With DFT (LDA), we obtain for CuSSbSi (#160) a formation energy of -0.20 eV per atom.
With DFT (LDA), we obtain for PtTa (#166) (remark: doubtful: it includes the strain energy of another functional's geometry) a formation energy of -0.35 eV per atom.
With r²SCAN+rVV10, we obtain for Br₂ClIr (#12) a formation energy of -0.51 eV per atom.
Calculations on CaCl₆RbV (#149) with DFT-PBEsol yield a formation energy of -1.83 eV per atom.
With DFT (LDA), we obtain for Al₂Bi₃Ga₂P (#38) a formation energy of -0.04 eV per atom.
Experimentally, CdO (monteponite, Fm-3m) has a formation enthalpy of -258.35 kJ/mol. Calculations on cadmium oxide (#160) with revTPSS yield a formation energy of -0.93 eV per atom.
Calculations on Ge₂IrLa₄ (#12) with DFT (r2SCAN) yield a formation energy of -0.84 eV per atom.
With SevenNet-l3i5+D3(BJ) (machine-learned potential), we obtain for AsLiSr (#194) a formation energy of -1.07 eV per atom.
Calculations on BaSr2S3 (Immm) with hybrid DFT (HSE06) yield a formation energy of -2.10 eV per atom.
With DFT (r2SCAN), we obtain for Mn2IrSi (I-4m2) a formation energy of -0.47 eV per atom.
Calculations on B2 RuV (initial symmetry P4/mmm) with DFT (r2SCAN) yield a formation energy of -0.29 eV per atom.
Calculations on YAu2Zn5 (Immm) with DFT (r2SCAN) yield a formation energy of -0.39 eV per atom.
Calculations on Au₄Cd (#87) with DFT (r2SCAN) yield a formation energy of -0.12 eV per atom.
Calculations on Ba2AuSb2 (C2/m) with r²SCAN+rVV10 yield a formation energy of -1.07 eV per atom.
Calculations on HfMnP (#62) with DFT (r2SCAN) yield a formation energy of -1.04 eV per atom.
Calculations on AgAl₃Ti₂ (#156) with DFT-PBEsol yield a formation energy of -0.11 eV per atom.